DFT results

SrGa12O19 (P6_3mc, hexagonal) by DFT-HSE06 → conventional cell volume (Z = 2) 665.0 Å³, volume per atom 10.39 Å³
SrNa (Pm-3m, cubic) by PBEsol+D3(BJ) → conventional cell volume (2 atoms) 82.68 Å³
Rb2NaYF6 (I4/m, tetragonal) by r2SCAN+rVV10 → conventional cell volume (Z = 2) 336.4 Å³
LaV2Ge2 (I4/mmm, tetragonal) by DFT-r2SCAN → conventional cell volume 193.9 Å³, number of atoms in the cell 10
PtRh3Al (Imm2) by DFT-PBEsol → conventional cell volume 138.3 Å³, number of atoms in the cell 10
Sr2SnTe3Se (Ama2, orthorhombic) by DFT-HSE06 → conventional cell volume 1009 Å³, number of formula units Z 4
DyVO4 (I4_1/amd, tetragonal) by AM05 → conventional cell volume 316.3 Å³, number of formula units Z 4, volume per atom 13.18 Å³
In2Ag2SnSb (P4mm) by DFT-PBEsol → conventional cell volume (Z = 1) 140.6 Å³
δ-NbNi3 by r2SCAN+rVV10 → conventional cell volume 95.44 Å³, number of atoms in the cell 8, volume per atom 11.93 Å³
LiAg3C4N4S4 (P1) by PET-OMAD-S (machine-learned potential) → conventional cell volume (Z = 1) 279.7 Å³
Pa4SeS (P4/nmm, tetragonal) by r2SCAN+D4 → conventional cell volume 282.6 Å³, number of formula units Z 2, volume per atom 23.55 Å³
HgBeS2 (R3m, rhombohedral) by DFT (LDA) → conventional cell volume (hexagonal axes, 12 atoms) 224.1 Å³
AgCd2InS4 (Pmn2_1, orthorhombic) by DFT-r2SCAN → conventional cell volume 400.6 Å³, number of formula units Z 2, volume per atom 25.04 Å³
CuC2N3 (Cmcm, orthorhombic) by HSE06+D3 → conventional cell volume (24 atoms) 354.7 Å³
K2NiF6 (Fm-3m) by DFT-r2SCAN → conventional cell volume (Z = 4) 515.4 Å³
Cr2NbO6 (P2/c, monoclinic) by r2SCAN+U → conventional cell volume 823.7 Å³, number of atoms in the cell 72, volume per atom 11.44 Å³
In4PAs3 (P3m1, trigonal) by GFN1-xTB (tight binding) → conventional cell volume (8 atoms) 221.2 Å³
Na2Zr(OH)6 (P-3, trigonal) by r2SCAN+rVV10 → conventional cell volume 141.0 Å³, number of atoms in the cell 15
Y8P3S4 (C2/m, monoclinic) by DFT-r2SCAN → conventional cell volume 689.4 Å³, number of formula units Z 2, volume per atom 22.98 Å³
FeSi-type PdGa by DFT-r2SCAN → conventional cell volume (Z = 4) 118.0 Å³
BeSeO4 (I-4, tetragonal) by rSCAN → conventional cell volume (12 atoms) 154.7 Å³
C7H13ClN2O (P-1, triclinic) by r2SCAN+rVV10 → conventional cell volume 426.2 Å³, number of atoms in the cell 48, volume per atom 8.880 Å³
Ti2Se3S3 (Pm, monoclinic) by DFT-r2SCAN → conventional cell volume 166.6 Å³, number of atoms in the cell 8, volume per atom 20.82 Å³
BaWON2 (Amm2, orthorhombic) by DFT-r2SCAN → conventional cell volume (10 atoms) 142.5 Å³
LaZnGa (Imm2, orthorhombic) by N12 → conventional cell volume 261.1 Å³, number of formula units Z 4, volume per atom 21.76 Å³
Mn3SiC (I4/mcm, tetragonal) by DFT (LDA) → conventional cell volume 196.4 Å³, number of formula units Z 4
LiAsO2 (P4/nmm) by PET-OMat-S (machine-learned potential) (remark: doubtful: it relaxed to a cell whose proportions differ from the given one's by over 8%) → conventional cell volume (8 atoms) 98.45 Å³
MgHgI4 (P-4m2, tetragonal) by PBE+D3(BJ) → conventional cell volume (6 atoms) 239.7 Å³
tetragonal CaTiO3 by DFT-r2SCAN → conventional cell volume 223.4 Å³, number of atoms in the cell 20
Ta2Pt2AlIn (P-4m2, tetragonal) by PET-OMat-S (machine-learned potential) → conventional cell volume (6 atoms) 117.2 Å³
cubic perovskite KPaO3 by DFT-r2SCAN → conventional cell volume 82.70 Å³, number of atoms in the cell 5, volume per atom 16.54 Å³
Sr2Cd2SiGe (P4mm, tetragonal) by DFT-r2SCAN → conventional cell volume 156.3 Å³, number of atoms in the cell 6, volume per atom 26.05 Å³